DFT results

rhombohedral Sn$_2$Ge$_7$Si (R3m)
functional: MACE-MPA-0 (machine-learned potential)
cell volume V (hexagonal axes): 758.1 Å³
number of formula units Z: 3

tetragonal ordered Ba$_{0.5}$Sr$_{0.5}$TiO$_3$ (P4mm)
functional: WC
unit cell volume (10 atoms): 123.0 Å³

monoclinic CuCdGaSe$_3$ (Cm)
functional: PET-MAD-S 1.6 (machine-learned potential)
unit cell volume: 288.0 Å³
number of formula units Z: 2

Ruddlesden–Popper SrGd$_2$Fe$_2$O$_7$ (P4$_2$/mnm)
functional: hybrid DFT (HSE06)
cell volume: 598.6 Å³
number of atoms in the cell: 48
volume per atom: 12.47 Å³

Ti2Ni (I4/mmm)
functional: MACE-MPA-0 (machine-learned potential)
unit cell volume (Z = 2): 88.75 Å³
volume per atom: 14.79 Å³

zircon-type ScVO$_4$ (I4$_1$/amd)
functional: DFT (r2SCAN)
cell volume V: 281.0 Å³
number of formula units Z: 4
volume per atom: 11.71 Å³

trigonal Hf$_2$TiSi$_3$C$_6$ (P31m)
functional: SevenNet-0 (machine-learned potential)
cell volume: 149.3 Å³
number of formula units Z: 1

cubic Fe$_5$Co$_3$ (Im$\bar{3}$m)
functional: DFT (r2SCAN)
unit cell volume: 182.6 Å³
number of formula units Z: 2

monoclinic Ni$_5$B$_2$ (C2/c)
functional: DFT (r2SCAN)
unit cell volume (28 atoms): 253.4 Å³

Sc2BiAlO6 (R3)
functional: SevenNet-0 (machine-learned potential)
conventional cell volume (hexagonal axes, Z = 3): 364.4 Å³

tetragonal AuGaTe$_2$ (I$\bar{4}$2d)
functional: Hartree-Fock
conventional cell volume (16 atoms): 525.2 Å³

ScAlO3 (R3c)
functional: DFT-PBE
volume of the conventional unit cell (hexagonal axes): 301.1 Å³
number of formula units Z: 6

monoclinic Lu$_4$N$_2$S$_2$Se (C2/m)
functional: DFT (r2SCAN)
volume of the unit cell: 365.5 Å³
number of formula units Z: 2

MoAu2 (Cmcm)
functional: PET-OMat-S (machine-learned potential)
unit cell volume: 203.2 Å³
number of atoms in the cell: 12

tetragonal LiYSe$_2$ (I4$_1$/amd)
functional: r2SCAN+D4
conventional cell volume: 369.3 Å³
number of formula units Z: 4
volume per atom: 23.08 Å³

hexagonal NaNbS$_2$ (P$\bar{6}$m2)
functional: DFT-PBEsol
cell volume: 70.30 Å³
number of atoms in the cell: 4

CoCu3Al6 (P3m1)
functional: DFT-PBEsol
conventional cell volume (Z = 1): 141.3 Å³

trigonal ordered SnS$_{0.5}$Se$_{1.25}$Te$_{0.25}$ (P3m1)
functional: rVV10
unit cell volume: 322.8 Å³
number of atoms in the cell: 12

rhombohedral Ga$_2$Al$_3$As$_5$ (R3m)
functional: GFN1-xTB (tight binding)
unit cell volume (hexagonal axes): 677.8 Å³
number of formula units Z: 3
volume per atom: 22.59 Å³

B2 ScAu
functional: DFT (r2SCAN)
unit cell volume (2 atoms): 38.72 Å³

hexagonal CdIn$_2$SnO$_6$ (P$\bar{6}$m2)
functional: SevenNet-l3i5 (machine-learned potential)
unit cell volume (10 atoms): 142.6 Å³

orthorhombic TaW$_2$Ti (Imm2)
functional: MACE-MPA-0 (machine-learned potential)
unit cell volume (Z = 2): 133.1 Å³

tetragonal SrAgIn$_2$Ge (I4mm)
functional: MS-B86bl
unit-cell volume: 250.6 Å³
number of atoms in the cell: 10
volume per atom: 25.06 Å³

Sc3GaAl3N7 (R3m)
functional: DFT-PBEsol
cell volume V (hexagonal axes, Z = 3): 408.0 Å³